| compound | space group | system | method | remark | migration barrier height along [0 0 1] [eV] |
|---|---|---|---|---|---|
| rutile O₂Sn | P4₂/mnm | titanium diffusing interstitially, charge state +3, unpaired electrons: 1 | HSE06 hybrid DFT | At the lowest form or the saddle a carrier is only weakly bound, and spreads over much of the supercell | 0.95 |